Computed values

Task: estimate the r²SCAN result for trigonal SrNbSbO$_6$ in P-31c.
Answer: static dielectric constant 14

Q: What does r²SCAN with HSE06 band edges give for a Ba self-interstitial in triclinic barium vanadium oxide (BaV$_8$O$_{21}$) in P-1 (growth conditions giving the lowest defect formation energy) (remark: further charges may be stable)?
A: The defect formation enthalpy with the Fermi energy at midgap is -1.98 eV.

Q: What does r²SCAN+U give for MgZnV4O10 in Amm2 (at 300 K)?
A: The frequency below which phonons contribute 50% of κ$_L$ is 60 cm^-1 and the frequency below which phonons contribute 90% of κ$_L$ is 480 cm^-1.

Q: What does r²SCAN give for LaRhO3 in Pnma?
A: The phonon-induced slope of E$_g$(T) at room temperature without thermal expansion is -0.38 meV/K, the fixed-lattice el-ph contribution to ΔE$_g$(ZPR) is -161 meV and the explicit electron-phonon contribution to the E$_g$ shift at room temperature (zero-point plus thermal) is -230 meV.

Q: What does revTPSS give for tetragonal palladium lead antimonide (Pd$_5$PbSb) in P4/mmm (remark: doubtful: it includes the strain energy of another functional's geometry)?
A: The ΔH$_f$ is -0.4 eV atom⁻¹.

Task: estimate the r²SCAN result for MgCo2IrC in P4/mmm.
Answer: elastic shear modulus 102 GPa, Young's modulus E 258 GPa, Poisson's ratio ν 0.27, D$_{calc}$ 9.70 g/cc, bulk modulus under hydrostatic loading 186 GPa and universal elastic anisotropy (A$_U$) 0.56

Task: estimate the r²SCAN+rVV10 result for monoclinic K$_2$Po$_5$ in C2/m.
Answer: principal EFG component V$_{zz}$ at the K site -0.65 ×10²¹ V/m², asymmetry parameter of the electric field gradient at K 0.35, abs(C$_Q$) for K 0.953 MHz and maximum potassium nuclear quadrupole resonance (NQR) frequency 0.486 MHz

Task: estimate the a learned potential result for amorphous silicon lanthanum titanium oxide (Si$_{0.64}$La$_{0.29}$Ti$_{0.07}$O$_{1.855}$).
Answer: mass density ρ$_m$ 3.568 g/cc, number density 67.195 atoms/nm³ and average cation coordination number 4.919

Q: What does r²SCAN+rVV10 give for cubic ordered In$_{0.125}$Ga$_{0.875}$Sb in F-43m?
A: The ΔE(VB1–VB2) is 0.00 eV.

Task: estimate the GGA-PBEsol result for monoclinic Pt-Al compound PtAl in C2/m.
Answer: average volume per atom 15 Å3/atom

Task: estimate the r²SCAN+rVV10 result for MgZn2Br6·6H2O in Immm.
Answer: E above hull 0.0 meV atom⁻¹, cohesive energy E$_c$ 3.37 eV atom⁻¹ and D$_{calc}$ 3.02 g/cc

Task: estimate the r²SCAN result for Ba3Zn2Sn7 in Cmmm.
Answer: real part of the dielectric constant at a wavelength of 633 nm -6.6 and imaginary part of the dielectric function at 633 nm 19

Q: What does r²SCAN give for monoclinic Na$_6$(PO$_4$)$_2$·H$_2$O in C2/c?
A: The hole effective mass m$_h$* at 8° from [100] is 17 m₀ and the hole mass along the b-axis is 29 m₀.

Q: What does HISS give for a neutral vacancy on the Sn sublattice (10-fold site) in rhombohedral Zr-Ti-Sn compound ZrTi$_6$Sn$_4$ in R-3m (33-site supercell)?
A: The D(E) averaged from about 0.4 eV below to about 0.4 eV above E$_F$ is 0.626 states/eV per atom.

Q: What does r²SCAN give for Al2SnO4 in Ama2?
A: The electron DOS effective mass is 1.7 m₀, the 300 K effective density of conduction-band states N$_C$ is 5.5e+19 per cm³, the spacing of the two lowest CBs is 0.85 eV, the effective mass (holes) is 2.8 m₀, the m$_h$* (DOS) is 5.5 m₀ and the valence-band effective DOS at room temperature is 3.2e+20 per cm³.

Task: estimate the r²SCAN result for monoclinic ruthenium oxide (Ru$_3$O$_8$) in P2$_1$/c.
Answer: ΔH$_f$ -0.9 eV atom⁻¹

Q: What does r²SCAN+rVV10 give for a neutral vacancy on the Te sublattice in tetragonal silver beryllium tin telluride (Ag$_2$BeSnTe$_4$) in I-42m (Te-rich)?
A: The defect formation energy is 1.4 eV.

Q: What does r²SCAN give for cubic lithium manganese nickel germanide (LiMnNiGe) in F-43m?
A: The average volume per atom is 12 Å3/atom.

Task: estimate the r²SCAN result for Zr2TiPd4As4 in Pm.
Answer: principal EFG component V$_{zz}$ at the Ti site -1.31 ×10²¹ V/m², asymmetry parameter of the electric field gradient at Ti 0.38, abs(C$_Q$) for Ti 7.85 MHz and maximum titanium nuclear quadrupole resonance (NQR) frequency 1.66 MHz

Q: What does r²SCAN+rVV10 with HSE06 band edges give for a vacancy on the O sublattice in rhombohedral bismuth tungsten oxide (Bi$_6$WO$_{12}$) in R-3 (frac. coords [0.04, 0.2, 0.39], Wyckoff symbol 18f) (remark: further charges may be stable)?
A: The (+2/0) charge transition level above the VBM is 2.05 eV and the (+2/0) charge transition level below the CBM is 1.28 eV.

Q: What does r²SCAN give for a VPt contact to InAlP$_2$ (110)?
A: The areal energy density of the interface is 0.88 J/m2.

Q: What does r²SCAN give for TaPd9In2 in P4/mmm?
A: The 450 nm reflectance is 58 %, the 550 nm reflectance is 69 %, the 633 nm reflectance is 65 % and the 650 nm reflectance is 65 %.

Q: What does r²SCAN give for a Ta$_2$Se contact to Si (110)?
A: The areal energy density of the interface is 0.32 J/m2.

Q: What does rigid-ion Morse (force field) give for rock-salt baria in Fm-3m ((001)-plane biaxial strain: -0.5%)?
A: The strain energy is 0.499 meV atom⁻¹ and the average in-plane stress (tensile positive) is -0.780 GPa.